Calculated properties

r²SCAN+rVV10 run on cubic antiperovskite SnCa3O finished: unit cell volume = 110.5 Å³, number of formula units Z = 1
rev-vdW-DF2 run on Nb2Cs2TeSSe4 (P1) finished: unit cell volume = 335.1 Å³, number of formula units Z = 1
PBEsol run on Ru4Fe3Si (I4/mmm) finished: unit cell volume (Z = 2) = 199.1 Å³, volume per atom = 12.44 Å³
SevenNet-l3i5 (machine-learned potential) run on SnPt2Sr2 (C2/c) finished: unit cell volume (20 atoms) = 514.9 Å³, volume per atom = 25.75 Å³
PET-OMat-S (machine-learned potential) run on Sn2Cd3Se2Te3 (C2/m) finished: unit cell volume (Z = 2) = 574.3 Å³
LDA run on C14 Fe2Sc (P6_3/mmc) finished: unit cell volume (Z = 4) = 151.9 Å³
MACE-MPA-0 (machine-learned potential) run on Ti2ScHfP2 (P4mm) finished: unit cell volume (6 atoms) = 96.94 Å³
PBEsol run on Nd2CuGa3 (Imm2) finished: unit cell volume = 255.7 Å³, number of formula units Z = 2, volume per atom = 21.31 Å³